Computed values

In experiments on YLaO3 (Pnma), the static permittivity is 29 (film, La2O3 and Y2O3 combined 1:1). YLaO3 (P21/m, no. 11) was studied in DFT-PBE, where its static εr equals 23.0. RaCsF3 (R3c, no. 161) was studied in r²SCAN+rVV10, where its cell volume per atom equals 25.5 Å³/atom. Within DFT-PBE, cristobalite-type BAsO4 (I-4, no. 82) (6 GPa) (remark: doubtful) is found to have a hole effective mass mh* harmonically averaged over directions of 3.096 mₑ. Within r²SCAN, of the electrons alone, at long wavelengths, Li2Si6O13 (Cc, no. 9) is found to have a birefringence magnitude of 0.019 and a refractive index (RI) of 1.488.